{"formula": "YMn2Si2C", "sg": "P4/mmm", "xc": "r2SCAN meta-GGA", "E_hull [meV atom⁻¹]": 68, "cohesive energy per atom [eV atom⁻¹]": 5.05, "DOS at the Fermi level [per eV per atom]": 0.33, "unenhanced Sommerfeld coefficient γ [mJ/(mol K²)]": 4.62, "mass per unit volume [g/cm3]": 5.37}
{"formula": "TiPdPtAu", "sg": "I-4m2", "xc": "r2SCAN meta-GGA", "E_hull [meV atom⁻¹]": 6, "cohesive energy per atom [eV atom⁻¹]": 5.15, "DOS at the Fermi level [per eV per atom]": 0.36, "unenhanced Sommerfeld coefficient γ [mJ/(mol K²)]": 3.44, "mass per unit volume [g/cm3]": 14.64, "formation energy per atom including spin-orbit coupling [eV atom⁻¹]": -0.681}
{"formula": "Mn5Rh6Si", "sg": "Immm", "xc": "r2SCAN meta-GGA", "E_hull [meV atom⁻¹]": 0.0, "cohesive energy per atom [eV atom⁻¹]": 5.02, "DOS at the Fermi level [per eV per atom]": 0.45, "unenhanced Sommerfeld coefficient γ [mJ/(mol K²)]": 12.7, "mass per unit volume [g/cm3]": 9.28}
{"formula": "MgZr5Ru4", "sg": "P4/mmm", "xc": "r2SCAN meta-GGA", "E_hull [meV atom⁻¹]": 38, "cohesive energy per atom [eV atom⁻¹]": 6.08, "DOS at the Fermi level [per eV per atom]": 0.26, "unenhanced Sommerfeld coefficient γ [mJ/(mol K²)]": 6.2, "mass per unit volume [g/cm3]": 8.09}
{"formula": "Ti3Pt3Zn2", "sg": "Immm", "xc": "r2SCAN meta-GGA", "E_hull [meV atom⁻¹]": 57, "cohesive energy per atom [eV atom⁻¹]": 5.04, "DOS at the Fermi level [per eV per atom]": 0.41, "unenhanced Sommerfeld coefficient γ [mJ/(mol K²)]": 7.68, "mass per unit volume [g/cm3]": 11.97, "formation energy per atom including spin-orbit coupling [eV atom⁻¹]": -0.778}
{"formula": "Ti5VRh4", "sg": "P4/mmm", "xc": "r2SCAN meta-GGA", "E_hull [meV atom⁻¹]": 40, "cohesive energy per atom [eV atom⁻¹]": 5.66, "DOS at the Fermi level [per eV per atom]": 0.93, "unenhanced Sommerfeld coefficient γ [mJ/(mol K²)]": 21.9, "mass per unit volume [g/cm3]": 7.86}
{"formula": "NbMnNi6", "sg": "P4/mmm", "xc": "r2SCAN meta-GGA", "E_hull [meV atom⁻¹]": 16, "cohesive energy per atom [eV atom⁻¹]": 4.92, "DOS at the Fermi level [per eV per atom]": 0.53, "unenhanced Sommerfeld coefficient γ [mJ/(mol K²)]": 10.08, "mass per unit volume [g/cm3]": 8.92}
{"formula": "ScMg4Zn5", "sg": "P4/mmm", "xc": "r2SCAN meta-GGA", "E_hull [meV atom⁻¹]": 61, "cohesive energy per atom [eV atom⁻¹]": 1.97, "DOS at the Fermi level [per eV per atom]": 0.36, "unenhanced Sommerfeld coefficient γ [mJ/(mol K²)]": 8.6, "mass per unit volume [g/cm3]": 4.44}
{"formula": "Ba2Ag3AlSn4", "sg": "P-4m2", "xc": "r2SCAN meta-GGA", "E_hull [meV atom⁻¹]": 15, "cohesive energy per atom [eV atom⁻¹]": 3.36, "DOS at the Fermi level [per eV per atom]": 0.41, "unenhanced Sommerfeld coefficient γ [mJ/(mol K²)]": 9.7, "mass per unit volume [g/cm3]": 6.85, "formation energy per atom including spin-orbit coupling [eV atom⁻¹]": -0.429}
{"formula": "V2Se3", "sg": "P21/m", "xc": "r2SCAN meta-GGA", "E_hull [meV atom⁻¹]": 12, "cohesive energy per atom [eV atom⁻¹]": 4.38, "DOS at the Fermi level [per eV per atom]": 0.04, "unenhanced Sommerfeld coefficient γ [mJ/(mol K²)]": 0.45, "mass per unit volume [g/cm3]": 5.62}
{"formula": "CaRhAs2", "sg": "Pnma", "xc": "r2SCAN meta-GGA", "E_hull [meV atom⁻¹]": 52, "cohesive energy per atom [eV atom⁻¹]": 4.20, "DOS at the Fermi level [per eV per atom]": 0.45, "unenhanced Sommerfeld coefficient γ [mJ/(mol K²)]": 4.24, "mass per unit volume [g/cm3]": 6.00}
{"formula": "SrLa4Co2", "sg": "P-1", "xc": "r2SCAN meta-GGA", "E_hull [meV atom⁻¹]": 102, "cohesive energy per atom [eV atom⁻¹]": 3.80, "DOS at the Fermi level [per eV per atom]": 0.68, "unenhanced Sommerfeld coefficient γ [mJ/(mol K²)]": 11.27, "mass per unit volume [g/cm3]": 5.25}
{"formula": "HfPt4Cu3", "sg": "I4/mmm", "xc": "r2SCAN meta-GGA", "E_hull [meV atom⁻¹]": 69, "cohesive energy per atom [eV atom⁻¹]": 5.68, "DOS at the Fermi level [per eV per atom]": 0.40, "unenhanced Sommerfeld coefficient γ [mJ/(mol K²)]": 7.44, "mass per unit volume [g/cm3]": 16.5, "formation energy per atom including spin-orbit coupling [eV atom⁻¹]": -0.566}
{"formula": "silver hollandite (AgMn4O8)", "xc": "r2SCAN+U", "E_hull [meV atom⁻¹]": 0.0, "DOS at the Fermi level [per eV per atom]": 0.34, "unenhanced Sommerfeld coefficient γ [mJ/(mol K²)]": 10.3, "mass per unit volume [g/cm3]": 5.47}
{"formula": "FeCr2IrO8", "sg": "Cmmm", "xc": "r2SCAN+U", "E_hull [meV atom⁻¹]": 40, "DOS at the Fermi level [per eV per atom]": 0.43, "unenhanced Sommerfeld coefficient γ [mJ/(mol K²)]": 12.2, "mass per unit volume [g/cm3]": 6.62, "formation energy per atom including spin-orbit coupling [eV atom⁻¹]": -1.648}
{"formula": "WPd5Ag2", "sg": "I4/mmm", "xc": "r2SCAN meta-GGA", "E_hull [meV atom⁻¹]": 46, "cohesive energy per atom [eV atom⁻¹]": 4.32, "DOS at the Fermi level [per eV per atom]": 0.77, "unenhanced Sommerfeld coefficient γ [mJ/(mol K²)]": 14.48, "mass per unit volume [g/cm3]": 12.5, "formation energy per atom including spin-orbit coupling [eV atom⁻¹]": -0.044}